DFT results

crystal	space group	theory	result
LaCuO3	Pbcm	r2SCAN meta-GGA	electron Frohlich coupling 2.96; electron polaron binding 143 meV; mean longitudinal polar phonon 46 meV
monoclinic ordered Ga$_{0.5}$Al$_{0.5}$PO$_4$	C2, #5	r2SCAN meta-GGA	electron Frohlich coupling 2.05; electron polaron binding 172 meV; electron polaron mass 0.85 m_e; hole Frohlich coupling 5.53; mean longitudinal polar phonon 82 meV
BaAlSiH	P3m1	r2SCAN meta-GGA	electron Frohlich coupling 0.416; electron polaron binding 18 meV; hole Frohlich coupling 0.503; hole polaron binding 23 meV; mean longitudinal polar phonon 46 meV
rhombohedral Ba$_4$Ta$_2$WO$_{12}$	R3m, #160	r2SCAN meta-GGA	electron Frohlich coupling 3.69; electron polaron binding 234 meV; mean longitudinal polar phonon 61 meV
orthorhombic SrCaPb	Pnma, #62	r2SCAN meta-GGA	electron Frohlich coupling 0.505; electron polaron binding 7.2 meV; hole Frohlich coupling 0.584; hole polaron binding 8.3 meV; mean longitudinal polar phonon 14 meV
TlErS2	R-3m	r2SCAN+rVV10 and r2SCAN	electron Frohlich coupling 2.35; electron polaron binding 69 meV; electron polaron mass 1.6 m_e; hole Frohlich coupling 1.43; hole polaron binding 42 meV; hole polaron mass 0.46 m_e
orthorhombic silver gallium oxide	Pna2$_1$, #33	r2SCAN meta-GGA	electron Frohlich coupling 0.998; electron polaron binding 48 meV; electron polaron mass 0.29 m_e; mean longitudinal polar phonon 48 meV
tetragonal Ba$_2$Ca$_2$P$_2$O	I4/mmm, #139	r2SCAN+rVV10 and r2SCAN	electron Frohlich coupling 1.03; electron polaron binding 37 meV; electron polaron mass 0.32 m_e; hole Frohlich coupling 1.25; hole polaron binding 45 meV; hole polaron mass 0.49 m_e